Calculated properties

Crystal & Symmetry & Functional & Result \\
\hline
SnZnO2 & R-3m, No. 166 & rev-vdW-DF2 & unit cell volume (hexagonal axes, Z = 6) 370.6 Å³; volume per atom 15.44 Å³ \\
Ga3SbNAs3 & Pmm2, No. 25 & HISS & unit cell volume (Z = 1) 168.5 Å³ \\
SrCaFe4Ge4 & Cmmm, No. 65 & HSE06 & unit cell volume 377.2 Å³; number of formula units Z 2 \\
Mg2Pt4B & Cmmm, No. 65 & HSE06 & unit cell volume (14 atoms) 208.0 Å³ \\